Simulation summary

compound, symmetry, theory, result
Zn2TaNb3N8, R-3m, mBEEF, unit cell volume (hexagonal axes) 499.0 Å³; number of atoms in the cell 42
V₃Ge, P6₃/mmc, r2SCAN meta-GGA, unit cell volume (Z = 2) 108.3 Å³
fluorite calcium fluoride, -, DFT (PBEsol), unit-cell volume (12 atoms) 159.8 Å³
SnIn₂P, P6₃/mmc, r2SCAN meta-GGA, conventional cell volume 196.5 Å³; number of formula units Z 2
PbSnO2, P4/nmm, vdW-DF-C09, cell volume V 152.4 Å³; number of atoms in the cell 8
Cs2NaNbSe4, I-42m, r2SCAN meta-GGA, conventional cell volume (16 atoms) 569.6 Å³; volume per atom 35.60 Å³
Rb3O4F, I4/mmm, DFT (PBEsol), conventional cell volume 317.3 Å³; number of formula units Z 2; volume per atom 19.83 Å³
Zr4Mn4Si7, I4/mmm, r2SCAN meta-GGA, unit cell volume 888.6 Å³; number of atoms in the cell 60
FeMnNa₂P₂, P4̄m2, r2SCAN meta-GGA, volume of the unit cell (6 atoms) 106.4 Å³
CaSnP2Se6, P1, r2SCAN meta-GGA, unit cell volume 517.4 Å³; number of atoms in the cell 20; volume per atom 25.87 Å³
Rh4AuMg3, I41/amd, PET-MAD-S 1.6 (machine-learned potential), unit-cell volume 477.7 Å³; number of formula units Z 4
C14 Mg₂Y, -, r2SCAN meta-GGA, unit cell volume 311.7 Å³; number of atoms in the cell 12
Sc2PCl, Fmmm, DFT (PBEsol), conventional cell volume (Z = 8) 617.7 Å³; volume per atom 19.30 Å³
Cu₃Ag₂Pt, P6̄m2, MACE-MPA-0 (machine-learned potential), cell volume (Z = 1) 88.77 Å³
monoclinic aluminum niobate, -, r2SCAN+rVV10, cell volume V 280.5 Å³; number of formula units Z 4
ZnCu₃O₄, Pm, r2SCAN meta-GGA, unit-cell volume 244.8 Å³; number of atoms in the cell 24